DFT results

InFe2Si [P4/mmm] (spins antiparallel between neighbouring (100) planes) was studied in HISS, where its net spin moment equals 0.00 μ_B/atom.

Within r2SCAN, Ba2Bi2Si4O13 [C2/c] (at 300 K) is found to have a lattice thermal conductivity (κl) along [100] of 1.4 W/(m K), a lattice thermal conductivity along the b axis of 1.6 W/(m K) and a κL along c of 1.9 W/(m K).

Within SOGGA11, Cr substituting for Ru in RuAl6 [Cmcm] (1 in 4) (remark: doubtful: it includes the strain energy of another functional's geometry) is found to have a substitution energy of 1.54 eV.

Within HSE06, Rb3NpTi2O8 [P-3m1] is found to have a theoretical E_gap of 2.80 eV.

Within r2SCAN+rVV10 with HSE06 band edges, niobium dioxide (100) on top of iron monosilicide (110) is found to have a valence band offset ΔEv (positive if lower in FeSi) of -0.46 eV and a conduction band offset ΔEc (positive if lower in FeSi) of -0.40 eV.

Within isotropic Eliashberg theory in r2SCAN, Y4P3 [R-3m] is found to have a superconducting Tc within the isotropic approximation to Eliashberg theory of 0.0 K.

Within r2SCAN+rVV10, PuCuBr5 [C2/c] is found to have a magnetic moment at the Cu site of -0.23 μ_B and a magnetic moment at the Pu site of 4.30 μ_B.

Sc3AsTe3 [P6_3/m] was studied in r2SCAN+rVV10, where its average on-site IFC (Sc) equals 105 N/m, its average on-site IFC (As) equals 104 N/m and its average on-site IFC (Te) equals 93 N/m.

RbHg2InCl8 [P-1] was studied in r2SCAN+rVV10, where its theoretical smallest direct band-gap energy Eg,dir equals 2.93 eV and its theoretical electronic band gap Eg with SOC included equals 2.82 eV.

Within r2SCAN, Ga6CuPd2 [P-3m1] is found to have a modulus of elasticity in shear of 26.4 GPa, a tensile modulus of 73.1 GPa, a ν of 0.38, a ρ_calc of 7.63 g/cm3, a hydrostatic bulk modulus of 104 GPa and a universal anisotropy of 0.60.

Within r2SCAN, CaAl2TiO6 [C2/c] is found to have a n(Al 3p) per atom summed over filled states of 0.7, an occupied Al 3p band center relative to the valence band maximum of -3.33 eV, a n(Ti 3d) per atom summed over filled states of 2.1, an occupied Ti 3d band center relative to the valence band maximum of -2.91 eV, a n(O 2p) per atom summed over filled states of 5.1 and an occupied O 2p band center relative to the valence band maximum of -2.21 eV.

Tl3HgSr4 [I4/mmm] was studied in r2SCAN, where its imaginary dielectric function ε2 (interband only) at 0.5 eV equals 57, its imaginary dielectric function ε2 (interband only) at 0.75 eV equals 34, its imaginary dielectric function ε2 (interband only) at 1 eV equals 27, its imaginary dielectric function ε2 (interband only) at 1.25 eV equals 21, its imaginary dielectric function ε2 (interband only) at 1.5 eV equals 14 and its imaginary dielectric function ε2 (interband only) at 2 eV equals 6.2.